Ag2CuMnO4 (space group C2/m) by PBE => total magnetic moment per formula unit 0.00 μB
Sr2Sb2O3Se2 (space group C2) by r2SCAN => total magnetic moment per formula unit 0.00 μB